Formula	Symmetry	Theory	Elastic constant C24 [GPa]	Elastic constant C25 [GPa]	Elastic constant C26 [GPa]	Elastic constant C34 [GPa]	Elastic constant C35 [GPa]	Elastic constant C36 [GPa]
triclinic AsTe	P-1, no. 2	r2SCAN+rVV10	-0.3	0.4	-5.0	-1.3	8.6	2.9